Calculated properties

RbNaTa2O6 [C2/m]
functional: DFT-r2SCAN
cell volume V: 606.0 Å³
number of formula units Z: 4
volume per atom: 15.15 Å³

trigonal ordered Sn<sub>0.25</sub>Ge<sub>0.625</sub>Si<sub>0.125</sub> [P3m1, #156]
functional: DFT (LDA)
cell volume V: 201.5 Å³
number of atoms in the cell: 8

full-Heusler Co<sub>2</sub>ZrSn
functional: DFT-PBE
cell volume V (16 atoms): 248.8 Å³

cubic SrPd<sub>5</sub> [F-43m, #216]
functional: MS-PBEl
cell volume V (Z = 4): 430.7 Å³

PuOs2 [P63/mmc]
functional: DFT-r2SCAN
cell volume V: 215.8 Å³
number of atoms in the cell: 12
volume per atom: 17.98 Å³

orthorhombic Ag<sub>2</sub>CdSnSe<sub>3</sub>Te [Ama2, #40]
functional: DFT-PBEsol
cell volume V (Z = 4): 916.5 Å³
volume per atom: 28.64 Å³

rhombohedral EuCd(CO<sub>3</sub>)<sub>2</sub> [R-3, #148]
functional: DFT-r2SCAN
cell volume V (hexagonal axes, Z = 3): 384.9 Å³
volume per atom: 12.83 Å³

C14H16CdCl4N2 [P21/c]
functional: r2SCAN+rVV10
cell volume V: 879.1 Å³
number of atoms in the cell: 74

tetragonal SnGe<sub>7</sub> [P-4m2, #115]
functional: optB86b-vdW
cell volume V: 202.7 Å³
number of formula units Z: 1

orthorhombic GaAlP<sub>2</sub> [Ima2, #46]
functional: DFT-PBEsol
cell volume V: 649.6 Å³
number of formula units Z: 8
volume per atom: 20.30 Å³

hexagonal Mo<sub>2</sub>AuC [P6<sub>3</sub>/mmc, #194]
functional: DFT-r2SCAN
cell volume V (Z = 2): 111.7 Å³

CaNi5Sb3 [Cmcm]
functional: DFT-r2SCAN
cell volume V: 623.2 Å³
number of formula units Z: 4

monoclinic K<sub>3</sub>Nd(PO<sub>4</sub>)<sub>2</sub> [P2<sub>1</sub>/m, #11]
functional: r2SCAN+rVV10
cell volume V: 393.1 Å³
number of atoms in the cell: 28

trigonal HfNbRuN<sub>3</sub> [P312, #149]
functional: DFT-r2SCAN
cell volume V (12 atoms): 130.2 Å³
volume per atom: 10.85 Å³

rhombohedral KLaSTe [R3m, #160]
functional: vdW-DF3-opt2
cell volume V (hexagonal axes, Z = 3): 393.6 Å³
volume per atom: 32.80 Å³

orthorhombic BaZn(CN<sub>2</sub>)<sub>2</sub> [Pbca, #61]
functional: DFT-r2SCAN
cell volume V: 978.6 Å³
number of formula units Z: 8